trigonal Rb3Ag2SnCl9 (P-3m1)
functional: r2SCAN+rVV10
hull distance: 49 meV/atom
cohesive energy Ec: 3.14 eV per atom
density of states at the Fermi level: 0.06 per eV per atom
band-structure Sommerfeld coefficient γ_band: 2.0 mJ/(mol K²)
volumetric mass density: 3.63 g/cm^3
formation energy per atom including spin-orbit coupling: -1.535 eV per atom

CoPd3 (Imm2)
functional: DFT (r2SCAN)
hull distance: 55 meV/atom
cohesive energy Ec: 4.23 eV per atom
density of states at the Fermi level: 0.75 per eV per atom
band-structure Sommerfeld coefficient γ_band: 7.08 mJ/(mol K²)
volumetric mass density: 10.98 g/cm^3

tetragonal Cr4N (I41md)
functional: DFT (r2SCAN)
hull distance: 171 meV/atom
cohesive energy Ec: 3.92 eV per atom
density of states at the Fermi level: 0.45 per eV per atom
band-structure Sommerfeld coefficient γ_band: 5.25 mJ/(mol K²)
volumetric mass density: 6.09 g/cm^3

AgSbSe3 (C2/m)
functional: r2SCAN+rVV10
hull distance: 59 meV/atom
cohesive energy Ec: 2.95 eV per atom
density of states at the Fermi level: 0.57 per eV per atom
band-structure Sommerfeld coefficient γ_band: 6.70 mJ/(mol K²)
volumetric mass density: 5.80 g/cm^3
formation energy per atom including spin-orbit coupling: -0.129 eV per atom

BaCrS2 (P4/nmm)
functional: DFT (r2SCAN)
hull distance: 14 meV/atom
cohesive energy Ec: 4.52 eV per atom
density of states at the Fermi level: 0.09 per eV per atom
band-structure Sommerfeld coefficient γ_band: 0.84 mJ/(mol K²)
volumetric mass density: 4.32 g/cm^3

tetragonal In2Ga2Ge (P4/mbm)
functional: DFT (r2SCAN)
hull distance: 168 meV/atom
cohesive energy Ec: 2.70 eV per atom
density of states at the Fermi level: 0.37 per eV per atom
band-structure Sommerfeld coefficient γ_band: 4.35 mJ/(mol K²)
volumetric mass density: 6.54 g/cm^3

monoclinic Pd5Te2 (C2/m)
functional: DFT (r2SCAN)
hull distance: 32 meV/atom
cohesive energy Ec: 3.85 eV per atom
density of states at the Fermi level: 0.53 per eV per atom
band-structure Sommerfeld coefficient γ_band: 8.68 mJ/(mol K²)
volumetric mass density: 10.67 g/cm^3
formation energy per atom including spin-orbit coupling: -0.259 eV per atom

monoclinic CeSBr3 (C2/m)
functional: r2SCAN+U
hull distance: 165 meV/atom
density of states at the Fermi level: 0.83 per eV per atom
band-structure Sommerfeld coefficient γ_band: 9.80 mJ/(mol K²)
volumetric mass density: 4.41 g/cm^3

hexagonal Ta2Cr3Cu (P63/mmc)
functional: DFT (r2SCAN)
hull distance: 114 meV/atom
cohesive energy Ec: 4.93 eV per atom
density of states at the Fermi level: 0.92 per eV per atom
band-structure Sommerfeld coefficient γ_band: 12.96 mJ/(mol K²)
volumetric mass density: 11.82 g/cm^3
formation energy per atom including spin-orbit coupling: 0.107 eV per atom

Y4Cu3O4S4 (I-42m)
functional: DFT (r2SCAN)
hull distance: 64 meV/atom
cohesive energy Ec: 5.79 eV per atom
density of states at the Fermi level: 0.40 per eV per atom
band-structure Sommerfeld coefficient γ_band: 14.1 mJ/(mol K²)
volumetric mass density: 5.15 g/cm^3

orthorhombic FeIr5Al6 (Cmmm)
functional: DFT (r2SCAN)
hull distance: 0.0 meV/atom
cohesive energy Ec: 6.09 eV per atom
density of states at the Fermi level: 0.11 per eV per atom
band-structure Sommerfeld coefficient γ_band: 3.2 mJ/(mol K²)
volumetric mass density: 12.47 g/cm^3
formation energy per atom including spin-orbit coupling: -0.911 eV per atom

orthorhombic LaPdGa2 (Cmmm)
functional: DFT (r2SCAN)
hull distance: 30 meV/atom
cohesive energy Ec: 4.25 eV per atom
density of states at the Fermi level: 0.53 per eV per atom
band-structure Sommerfeld coefficient γ_band: 5.00 mJ/(mol K²)
volumetric mass density: 7.48 g/cm^3

tetragonal La2IrCu (P4/mmm)
functional: DFT (r2SCAN)
hull distance: 133 meV/atom
cohesive energy Ec: 5.13 eV per atom
density of states at the Fermi level: 0.70 per eV per atom
band-structure Sommerfeld coefficient γ_band: 6.60 mJ/(mol K²)
volumetric mass density: 9.30 g/cm^3
formation energy per atom including spin-orbit coupling: -0.392 eV per atom

hexagonal SrRh2Ga3 (P6/mmm)
functional: DFT (r2SCAN)
hull distance: 108 meV/atom
cohesive energy Ec: 4.16 eV per atom
density of states at the Fermi level: 0.51 per eV per atom
band-structure Sommerfeld coefficient γ_band: 7.26 mJ/(mol K²)
volumetric mass density: 7.65 g/cm^3

orthorhombic ScCu (Pnma)
functional: DFT (r2SCAN)
hull distance: 26 meV/atom
cohesive energy Ec: 4.21 eV per atom
density of states at the Fermi level: 0.76 per eV per atom
band-structure Sommerfeld coefficient γ_band: 3.56 mJ/(mol K²)
volumetric mass density: 5.11 g/cm^3

Ba2Mg12Au7 (P-6)
functional: DFT (r2SCAN)
hull distance: 0.0 meV/atom
cohesive energy Ec: 2.87 eV per atom
density of states at the Fermi level: 0.44 per eV per atom
band-structure Sommerfeld coefficient γ_band: 21.8 mJ/(mol K²)
volumetric mass density: 6.90 g/cm^3
formation energy per atom including spin-orbit coupling: -0.570 eV per atom

tetragonal CaPdSi3 (I4mm)
functional: DFT (r2SCAN)
hull distance: 45 meV/atom
cohesive energy Ec: 4.56 eV per atom
density of states at the Fermi level: 0.29 per eV per atom
band-structure Sommerfeld coefficient γ_band: 3.45 mJ/(mol K²)
volumetric mass density: 4.36 g/cm^3

orthorhombic ScRh3In2 (Cmmm)
functional: DFT (r2SCAN)
hull distance: 12 meV/atom
cohesive energy Ec: 4.97 eV per atom
density of states at the Fermi level: 0.29 per eV per atom
band-structure Sommerfeld coefficient γ_band: 4.14 mJ/(mol K²)
volumetric mass density: 9.86 g/cm^3

orthorhombic NbPt6Cu5 (Cmmm)
functional: DFT (r2SCAN)
hull distance: 5 meV/atom
cohesive energy Ec: 5.35 eV per atom
density of states at the Fermi level: 0.35 per eV per atom
band-structure Sommerfeld coefficient γ_band: 10.0 mJ/(mol K²)
volumetric mass density: 15.68 g/cm^3
formation energy per atom including spin-orbit coupling: -0.337 eV per atom

monoclinic Sr3GaSn3 (C2/m)
functional: DFT (r2SCAN)
hull distance: 49 meV/atom
cohesive energy Ec: 3.25 eV per atom
density of states at the Fermi level: 0.27 per eV per atom
band-structure Sommerfeld coefficient γ_band: 4.41 mJ/(mol K²)
volumetric mass density: 5.16 g/cm^3
formation energy per atom including spin-orbit coupling: -0.679 eV per atom

tetragonal Ba2SrCaAu (P4/mmm)
functional: DFT (r2SCAN)
hull distance: 47 meV/atom
cohesive energy Ec: 2.61 eV per atom
density of states at the Fermi level: 0.72 per eV per atom
band-structure Sommerfeld coefficient γ_band: 8.45 mJ/(mol K²)
volumetric mass density: 3.99 g/cm^3
formation energy per atom including spin-orbit coupling: -0.335 eV per atom

tetragonal Y3Rh2B2N3 (I4/mmm)
functional: DFT (r2SCAN)
hull distance: 16 meV/atom
cohesive energy Ec: 6.41 eV per atom
density of states at the Fermi level: 0.26 per eV per atom
band-structure Sommerfeld coefficient γ_band: 6.0 mJ/(mol K²)
volumetric mass density: 6.78 g/cm^3

orthorhombic Li2In (Cmcm)
functional: DFT (r2SCAN)
hull distance: 0.0 meV/atom
cohesive energy Ec: 2.21 eV per atom
density of states at the Fermi level: 0.25 per eV per atom
band-structure Sommerfeld coefficient γ_band: 1.74 mJ/(mol K²)
volumetric mass density: 3.83 g/cm^3

trigonal PtCu2Zn6 (P-3m1)
functional: DFT (r2SCAN)
hull distance: 72 meV/atom
cohesive energy Ec: 2.67 eV per atom
density of states at the Fermi level: 0.19 per eV per atom
band-structure Sommerfeld coefficient γ_band: 3.96 mJ/(mol K²)
volumetric mass density: 9.84 g/cm^3
formation energy per atom including spin-orbit coupling: -0.185 eV per atom